Compound; Space group; Functional; Direct absorption onset at α = 10 μm⁻¹ [eV]; Coefficient of direct absorption for 589 nm light [per μm]; Ideal solar cell efficiency for a 0.5 μm thick absorber with direct absorption only [%]
Ba2CrUO6; Fm-3m; r2SCAN+U shifted to the HSE06 gap; 4.75; 0.00; 0.0
InO₁₂Rb₄U₃; I4/mmm, #139; r2SCAN+U shifted to the HSE06 gap; 4.34; 0.00; 0.1
At₆Cs₂LiY; Fm3̄m, #225; r2SCAN+rVV10 shifted to the HSE06 gap; 3.89; 0.00; 0.8
CaMnF6; Fm-3m; r2SCAN+U shifted to the HSE06 gap; 6.41; 0.00; 0.0
I₈Li₆Pb; Fm3̄m, #225; r2SCAN shifted to the HSE06 gap + spin-orbit coupling; 3.51; 0.00; 1.1
lithium iodide; Fm3̄m, #225; r2SCAN shifted to the HSE06 gap + spin-orbit coupling; 5.49; 0.00; 0.0
Br₆Fr₂KPu; Fm3̄m, #225; r2SCAN+rVV10 shifted to the HSE06 gap; 5.94; 0.00; 0.1
pyrite-type MgSe₂; -; r2SCAN shifted to the HSE06 gap; 3.18; 0.00; 3.4
AlCs₂H₆Rb; Fm3̄m, #225; r2SCAN shifted to the HSE06 gap; 5.06; 0.00; 0.0
InO₆Sr₂V; Fm3̄m, #225; r2SCAN shifted to the HSE06 gap; 3.58; 0.00; 2.4
Cr₂Fe₃O₁₂Si₃; Cc, #9; r2SCAN+U shifted to the HSE06 gap; 5.65; 0.00; 0.1
elpasolite CeCs₂F₆K; -; r2SCAN+U shifted to the HSE06 gap; 5.32; 0.00; 0.0
Y3Al3Cr2O12; Ia-3d; r2SCAN+U shifted to the HSE06 gap; 6.78; 0.00; 0.0
Ag₃F₁₂Na₄Pb; Im3̄, #204; r2SCAN shifted to the HSE06 gap; 4.87; 0.00; 0.3
At₆Cs₂GdK; Fm3̄m, #225; r2SCAN+rVV10 shifted to the HSE06 gap; 4.66; 0.00; 0.5
Ra2CrNbO6; Fm-3m; r2SCAN+U shifted to the HSE06 gap; 4.53; 0.00; 0.0